DFT results

Al1 Co1 Fe1 Mn1 Sc2 (P21/m), 1/1 SL | PBEsol+DMFT | electronic specific heat coefficient Cel/T 63.54 mJ/(mol K²)
Ta2MoCB2 (Pm) | PBEsol+DMFT | electronic specific heat coefficient Cel/T 5.094 mJ/(mol K²)
Ni1 W5 (Cmmm) | PBEsol+DMFT | electronic specific heat coefficient Cel/T 9.954 mJ/(mol K²)
Fe2NiTe3 (R-3c) | PBEsol+DMFT | electronic specific heat coefficient Cel/T 18.846 mJ/(mol K²)
Al1 Co3 Sc2 (R-3m) | PBEsol+DMFT | electronic specific heat coefficient Cel/T 18.240 mJ/(mol K²)
Ir1 V3 Zr2 (P63/mmc) | PBEsol+DMFT | electronic specific heat coefficient Cel/T 13.758 mJ/(mol K²)
Mg1 Ti1 Zr2 (P4/mmm) | PBEsol+DMFT | electronic specific heat coefficient Cel/T 8.676 mJ/(mol K²)
Se4 V1 Zn2 (I-4), (001) in-plane biaxial strain of +2.4% | PBEsol+DMFT | electronic specific heat coefficient Cel/T 27.258 mJ/(mol K²)
Ge2 La1 Pd1 Si1, slab cut parallel to the (100) plane, approximately 11 Å thick, indexed in the ordered unit cell, with Pr on the outermost La sites | PBEsol+DMFT | electronic specific heat coefficient Cel/T 3.860 mJ/(mol K²)
Al1 Co2 Ru1 (Fm-3m), (110) facet, film thickness 6.1 Å | PBEsol+DMFT | electronic specific heat coefficient Cel/T 70.04 mJ/(mol K²)
cubic NbC | PBEsol+DMFT | electronic specific heat coefficient Cel/T 1.762 mJ/(mol K²) [observed: Sommerfeld coefficient 2.6 mJ/(mol K²) (low-temperature specific heat)]
C1 Hf1 Nb1 Sn1 (P-3m1) | PBEsol+DMFT | electronic specific heat coefficient Cel/T 2.676 mJ/(mol K²)
TiPd2Zn3 (P4mm), (110) surface, 4.5 Å film | PBEsol+DMFT | electronic specific heat coefficient Cel/T 21.426 mJ/(mol K²)
Cd1 Co6 Si3 Zn2 (Cmmm) | PBEsol+DMFT | electronic specific heat coefficient Cel/T 22.54 mJ/(mol K²)
TaNi3 (Pmmn), -2% uniaxial strain along [100] | PBEsol+DMFT | electronic specific heat coefficient Cel/T 6.580 mJ/(mol K²)
Ge1 Ti1 V1 (I4/mmm), -0.5% [100] uniaxial strain | PBEsol+DMFT | electronic specific heat coefficient Cel/T 4.896 mJ/(mol K²)
Ni1 Pd2 (I4/mmm), (001) facet, film thickness 10.9 Å | PBEsol+DMFT | electronic specific heat coefficient Cel/T 36.84 mJ/(mol K²)
L12 Ni3Si | PBEsol+DMFT | electronic specific heat coefficient Cel/T 7.104 mJ/(mol K²)
Al1 Mn3 Nb2 (P4/mmm) | PBEsol+DMFT | electronic specific heat coefficient Cel/T 54.672 mJ/(mol K²)
Ag1 Cu4 Ga2 Li1 S8 (Amm2), under an applied pressure of 10 GPa | PBEsol+DMFT | electronic specific heat coefficient Cel/T 20.45 mJ/(mol K²)
In1 Ni4 Sb1 (Cmcm), (010) facet, film thickness 8.7 Å | PBEsol+DMFT (remark: doubtful: the result may have an error that comes from the set-up or the analysis) | electronic specific heat coefficient Cel/T 12.024 mJ/(mol K²)
Ir4CoAl5 (P4/mmm), (101) surface, 11.6 Å film | PBEsol+DMFT | electronic specific heat coefficient Cel/T 10.06 mJ/(mol K²)
Cu3 Ni3 Rh2 (Pmmm), 1/1 SL | PBEsol+DMFT | electronic specific heat coefficient Cel/T 43.264 mJ/(mol K²)
C1 N2 Nb2 Ti1 (P3m1) | PBEsol+DMFT | electronic specific heat coefficient Cel/T 14.658 mJ/(mol K²)
N1 O1 Ti6 (R-3) | PBEsol+DMFT | electronic specific heat coefficient Cel/T 12.552 mJ/(mol K²)
Al1 Fe1 Ga1 Ta6 (P-6) | PBEsol+DMFT | electronic specific heat coefficient Cel/T 12.672 mJ/(mol K²)
Au1 Co7 (Fm-3m) | PBEsol+DMFT | electronic specific heat coefficient Cel/T 209.52 mJ/(mol K²)
Cr2 N3 Ti2 (I4/mmm) | PBEsol+DMFT | electronic specific heat coefficient Cel/T 26.285 mJ/(mol K²)
Co2 Fe3 Mn1 Ni2 (C222) | PBEsol+DMFT | electronic specific heat coefficient Cel/T 131.84 mJ/(mol K²)
T′-La2CuO4 (I4/mmm) | PBEsol+DMFT | electronic specific heat coefficient Cel/T 2.667 mJ/(mol K²)
C2 Cr3 (Cmcm), (110) facet, film thickness 5.3 Å | PBEsol+DMFT | electronic specific heat coefficient Cel/T 13.480 mJ/(mol K²)
Ba1 Ca3 Co2 N2 Na2 (Fmmm) | PBEsol+DMFT | electronic specific heat coefficient Cel/T 17.43 mJ/(mol K²)